Calculated properties

Within rev-vdW-DF2, an ultrathin sheet of Ge₂SeTe (0°-stacked bilayer with Se directly above non-interfacial Ge) is found to have a unit-cell edge length a of 3.973 Å, a mean nearest-neighbour distance of 2.698 Å, a vertical distance between the top and bottom atoms of 12.65 Å and a distance between the centres of the two layers of 7.449 Å.
rhombohedral rubidium beryllium rhodium fluoride RbBe₂RhF₈ [R3̄m, #166] was studied in DFT-r2SCAN, where its density-of-states mass of conduction electrons equals 22 m₀, its conduction band effective density of states Nc at 300 K equals 2.7e+21 cm⁻³, its splitting between the lowest and second-lowest conduction bands equals 0.01 eV, its hole effective mass equals 10 m₀, its hole DOS mass mdh equals 30 m₀ and its effective density of states for holes at T = 300 K equals 4.1e+21 cm⁻³.
monoclinic yttrium palladium platinum antimonide Y₂PdPtSb₂ [Pm, #6] was studied in DFT-r2SCAN, where its energy above the hull (EAH) equals 1 meV per atom, its cohesion energy equals 5.15 eV/atom, its crystallographic density Dx equals 8.43 g/cm³ and its E_form (SOC) equals -1.288 eV/atom.
Within Stillinger-Weber (force field), trigonal Cd₆S₅Se [P3m1, #156] is found to have a mean atomic volume of 25.3 Å^3/atom.
orthorhombic FeAl₅ intermetallic [Pmma, #51] was studied in DFT-r2SCAN (remark: metallic, and in good metals electrons carry most of the heat), where its bulk-to-shear modulus ratio equals 1.75, its longitudinal wave velocity equals 6.68 km/s, its transverse speed of sound equals 3.81 km/s, its vm equals 4.23 km/s, its Debye temperature θD equals 510 K and its glass limit of κ_lat equals 1.3 W m-1 K-1.
Hf3Zr2Pt2 [C2/m] was studied in DFT-r2SCAN, where its ωp equals 2.77 eV, its rms Fermi velocity ⟨v_F²⟩^(1/2) equals 2.91 ×10⁵ m/s, its electrical resistivity times electron MFP equals 19.9 ×10⁻¹⁶ Ω m², its min. plasma freq. equals 2.23 eV, its ωp,max equals 3.37 eV and its product of bulk resistivity and mean free path (ρ0λ) along the optimal axis equals 13.8 ×10⁻¹⁶ Ω m².
Within SG4, half-Heusler ZrNiGe (remark: without LO-TO splitting) is found to have a highest Γ-point phonon frequency of 256 cm-1.
orthorhombic Cs₂SiP₂ [Ibam, #72] (keeping the Cs₂GeP₂ lattice) was studied in DFT-r2SCAN, where its calculated band gap Eg equals 1.62 eV.
cubic ScNiSb(110) covered by orthorhombic Si₂CN₄(100) was studied in r2SCAN+rVV10, where its work of separation equals 1.39 J/m^2, its smallest cross-interface atomic separation equals 2.04 Å and its interface dipole equals 1.02 eV.
Within DFT-HSE06, N migration by the interstitial mechanism in ZnSe (zinc-blende, charge +1, unpaired electrons: 2) (remark: If the spin changes on the way, to 0 unpaired electrons, the barrier in r2SCAN could be as low as 0.99 eV; If the spin changes on the way, to 0 unpaired electrons, the barrier in HSE06 could be as low as 1.06 eV; In r2SCAN, in the smaller cell, this record's own spin lies at only 0.99 eV at the highest saddle of the path with 0 unpaired electrons; this method missed its lab check) is found to have a 3D migration barrier of 1.35 eV.
Ti3V2Zn [P4/mmm] was studied in DFT-r2SCAN, where its intensity reflection coefficient at 450 nm equals 49 %, its intensity reflection coefficient at 550 nm equals 48 %, its intensity reflection coefficient at 633 nm equals 51 % and its intensity reflection coefficient at 650 nm equals 52 %.
Within optPBE-vdW, monoclinic zirconium titanium platinum silicide ZrTi₂PtSi₄ [Pm, #6] (+1.6% (001) biaxial strain) is found to have a calculated band gap Eg of 0.00 eV.
Within DFT-r2SCAN, tetragonal magnesium zinc sulfide MgZn₇S₈ [I4̄2m, #121] is found to have a harmonic mean of the directional hole effective masses of 0.436 m₀.
Within DFT-r2SCAN, a hydrogen dopant on a nitrogen site (H_N) in amorphous Si₄N₂O₅ (mean value for the sites sampled) (remark: the same calculation in HSE06 failed its lab check in oxides; a learned potential made the glass) is found to have an ε(2+/1+) − Ev of 1.36 eV, an ε(1+/0) − Ev of 1.03 eV, an ε(0/1-) − Ev of 3.53 eV and an ε(2+/0) − Ev of 1.19 eV.
Within PET-MAD-S 1.6 (machine-learned potential), rhombohedral GaAl₆N₃P₄ [R3m, #160] is found to have a stiffness matrix element C44 of 55.79 GPa, a Hill-averaged Poisson ratio of 0.262, a Vickers hardness (empirical model) of 9.126 GPa, an aggregate compressional wave velocity VP of 7.954 km/s, an isotropic aggregate VS of 4.518 km/s and a Debye temperature derived from elastic moduli of 594.4 K.
orthorhombic zinc beryllium sulfide ZnBeS₂ [Pna2₁, #33] was studied in DFT-r2SCAN, where its gravimetric heat capacity at constant volume (298 K) equals 0.589 J/(g K).
tetragonal lanthanum magnesium copper germanide La₂MgCu₃Ge₄ [P4̄m2, #115] was studied in DFT-r2SCAN, where its ωp equals 3.59 eV, its rms Fermi velocity ⟨v_F²⟩^(1/2) equals 5.88 ×10⁵ m/s, its electrical resistivity times electron MFP equals 24.4 ×10⁻¹⁶ Ω m², its min. plasma freq. equals 2.67 eV, its ωp,max equals 3.98 eV and its product of bulk resistivity and mean free path (ρ0λ) along the optimal axis equals 21.1 ×10⁻¹⁶ Ω m².
hexagonal titanium monosulfide [P6̄m2, #187] was studied in rVV10 (remark: without LO-TO splitting), where its highest Γ-point phonon frequency equals 357 cm-1.
tetragonal barium rhodium antimonide BaRh₂Sb₂ [P4/nmm, #129] was studied in DFT-r2SCAN, where its formation energy per atom equals -0.78 eV/atom.
hexagonal copper(I) cyanide [P6mm, #183] was studied in evGW0@r2SCAN, where its calculated min. direct gap equals 2.358 eV.
rhombohedral LaY₂Al₉ intermetallic [R3̄m, #166] was studied in DFT-r2SCAN, where its maximum ρλ over the transport axes equals 24.3 ×10⁻¹⁶ Ω m².
Within r2SCAN with spin–orbit coupling, rhombohedral palladium lead sulfide Pd₃Pb₂S₂ [R3̄m, #166] (remark: The undoped crystal's own electrons and holes change the coefficient by 10 μV/K or more up to 10²¹ per cm³ at 300 K, up to 10²¹ at 600 K and up to 10²¹ at 900 K, and the second set's often at heavier doping and lower temperature too. Those values, of which some even have their sign reversed, hang on the overlap, and on giving electrons and holes the same relaxation time. r2SCAN can close a real gap) is found to have an intrinsic Seebeck coefficient along the a axis at 300 K of -5 μV K⁻¹, an intrinsic Seebeck coefficient along the a axis at 600 K of -20 μV K⁻¹, an intrinsic Seebeck coefficient along the a axis at 900 K of -29 μV K⁻¹, an intrinsic c-axis thermopower at 300 K of -38 μV K⁻¹, an intrinsic c-axis thermopower at 600 K of -52 μV K⁻¹ and an intrinsic c-axis thermopower at 900 K of -54 μV K⁻¹.
Within DFT-r2SCAN, hexagonal BaCu₂Zn₃ intermetallic [P6/mmm, #191] is found to have an EFG Vzz (Ba) of 12.1 ×10²¹ V/m², an electric field gradient asymmetry η at the barium nucleus of 0.00, a Ba NQCC (absolute value) of 69.1 MHz, a highest Ba NQR frequency of 34.6 MHz, an EFG Vzz (Cu) of -1.12 ×10²¹ V/m² and an electric field gradient asymmetry η at the copper nucleus of 0.00.
Within r2SCAN+U+rVV10 shifted to the HSE06 gap, monoclinic sodium iron chloride NaFe₂Cl₈ [C2/m, #12] is found to have a real part of the refractive index at 589 nm with the electric field 22° off the a axis of 1.57, a nb(589 nm) of 1.78 and an index of refraction at 589 nm for light polarized 11° from the c-axis of 2.10.
Within DFT-r2SCAN, orthorhombic Sc₆Rh₂Sn intermetallic [Immm, #71] is found to have an orbital-resolved DOS at EF for Sc 3d (eV⁻¹ per Sc atom) of 0.83, an orbital-resolved DOS at EF for Rh 4d (eV⁻¹ per Rh atom) of 0.18, an orbital-resolved DOS at EF for Sn 5s (eV⁻¹ per Sn atom) of 0.010 and an orbital-resolved DOS at EF for Sn 5p (eV⁻¹ per Sn atom) of 0.11.
monoclinic rubidium bismuth copper chloride RbBiCuCl₆ [C2, #5] was studied in r2SCAN+rVV10, where its magnetic moment at the Cu site equals 0.60 Bohr magnetons.
Within MACE-MPA-0 (machine-learned potential), monoclinic magnesium hafnium titanium nitride Mg₂HfTiN₄ [P2/m, #10] is found to have a mean atomic volume of 10.6 Å^3/atom.
Within r2SCAN+rVV10, monoclinic AgSn₂GeTe₄ [P2/m, #10] is found to have a shear modulus G of 27.0 GPa, an E of 69.6 GPa, a Poisson's ratio ν of 0.29, a crystallographic density Dx of 6.89 g/cm³, a bulk modulus of elasticity of 54.7 GPa and a universal anisotropy index A^U of 1.5.
Within DFT-r2SCAN, rhombohedral Ba₂SrSbO₆ [R3̄, #148] is found to have a maximum ρλ over the transport axes of 64.5 ×10⁻¹⁶ Ω m² and a spin polarisation of the current of -100 %.
Within r2SCAN+rVV10, the tetragonal Be₂SnGeP₄(110) surface [I4̄, #82] (remark: about 0.6 eV less on a face of like energy) is found to have a surface semi-local DFT electron affinity (EA) of 4.34 eV and a surface semi-local DFT ionization potential (IP) of 5.47 eV.
Within DFT (LDA), monoclinic CdSnAsSb [Cc, #9] (under uniaxial strain of +2% in the [001] direction, other dimensions fixed) is found to have a calculated band gap Eg of 0.00 eV.
Within r2SCAN+rVV10, hexagonal Pd₂PTe₂ [P6₃/mmc, #194] is found to have a volume-specific absorption cross-section σ_abs/V of a small sphere in H₂O (400–700 nm) of 18 μm²/μm³ and a volume-specific absorption cross-section σ_abs/V of a small sphere in H₂O (700–1350 nm) of 3.2 μm²/μm³.